According to HSE06, KCoO2 (space group I-42d) has a volume of the unit cell of 240.8 Å³ and a number of formula units Z of 4. At the PBEsol level, tungsten diarsenide (space group C2/m, No. 12) shows a volume of the unit cell (Z = 4) of 200.7 Å³. At the r²SCAN+D3(BJ) level, C17H22B10 (space group P-1) (remark: doubtful: the cell isn't fully relaxed) shows a cell volume V (Z = 2) of 885.1 Å³. At the PET-OMat-S (machine-learned potential) level, tantala (space group Pmma, No. 51) shows a volume of the unit cell (14 atoms) of 179.3 Å³ and a volume per atom of 12.81 Å³.